First-principles data

- monoclinic ScPSe4 [#12]: HSE06 total spin moment 0.00 μB/formula unit
- Er6CoBr10 [P-1]: r2SCAN+rVV10 (remark: 4f moments left out; the magnetic order is undecided) total spin moment per formula unit 1.00 μB